[DFT-HSE06] CuAg₂PSe₄ (I-4): computed least direct gap = 1.28 eV, computed band gap with spin-orbit coupling = 1.23 eV
[r²SCAN+rVV10] K2Cd2Te2Se (C2/m): electron density of states mass = 0.30 m_e, effective density of conduction states at 300 K = 4.1e+18 per cm³, distance to the next conduction band = 0.87 eV, hole mass = 0.96 m_e, hole density of states mass = 2.7 m_e, effective density of valence states at 300 K = 1.1e+20 per cm³
[DFT-r2SCAN] manganese indium chromium selenide (MnInCrSe₃) (Cmcm): electrons per atom (filled shells, Mn 3d) = 5.4, band centre from the Fermi level (filled shells, Mn 3d) = -3.37 eV, electrons per atom (filled shells, In 5s) = 1.7, band centre from the Fermi level (filled shells, In 5s) = -4.05 eV, electrons per atom (filled shells, In 5p) = 1.3, electrons per atom (filled shells, Cr 3d) = 4.8
[r²SCAN+rVV10] 4H SiC(10-10) covered by CuCrO₂(11-20) [R-3m]: work of separation = 2.26 J/m², shortest distance across = 1.66 Å, interface dipole = -0.930 eV
[r²SCAN+rVV10] C₂₈H₁₄F₁₀N₄ (P-1): nearest neighbours (C–H) = 1.08 Å, nearest neighbours (C–N) = 1.29 Å, nearest neighbours (C–F) = 1.33 Å, nearest neighbours (C–C) = 1.38 Å
[rVV10] HfZr2S3Se3 (R3), sheet, 1 layer: surface electron affinity = 5.2 eV
[DFT-r2SCAN] strontium lanthanum vanadium oxide (SrLa₃V₄O₁₆) (P-4m2): states at the Fermi level per eV per atom of its element (Sr 4d) = 0.015, states at the Fermi level per eV per atom of its element (La 5d) = 0.012, states at the Fermi level per eV per atom of its element (La 4f) = 0.019, states at the Fermi level per eV per atom of its element (V 3d) = 0.006, states at the Fermi level per eV per atom of its element (O 2p) = 0.57
[DFT-r2SCAN] BaErCd4 (P6/mmm): volume = 29 Å³ per atom
[DFT (LDA)] ordered Mg₀.₇₅Hg₀.₂₅O (C2/m): hole mass (harmonic mean over directions) = 1.227 m_e
[DFT-r2SCAN] D03 Co₃Fe: mean linear thermal expansion (100 K) = 4.4 ppm/K, mean linear thermal expansion (200 K) = 7.7 ppm/K, mean linear thermal expansion (300 K) = 8.7 ppm/K, mean linear thermal expansion (400 K) = 9.1 ppm/K, mean linear thermal expansion (500 K) = 9.3 ppm/K, mean linear thermal expansion (700 K) = 9.5 ppm/K
[DFT-HSE06] calcium aluminum selenide (CaAl₂Se₄) (Cccm), point defect Zn(Al), 1 in 12: computed widest gap near the Fermi level = 3.626 eV, computed gap between filled and empty levels = 0.000 eV
[r²SCAN with HSE06 band edges] magnesium zirconium oxide (Mg₆ZrO₈) (Fm-3m), point defect Mgᵢ, in the growth that favours it most (remark: further charges may be stable; The perfect crystal gains by a distortion that a defect or a carrier set off in another calculation, so it is probably unstable at 0 K, and these numbers are for the undistorted form): formation energy with Fermi level at valence band top (charge +2) = -9.95 eV, formation energy with Fermi level at valence band top (charge +1) = -5.20 eV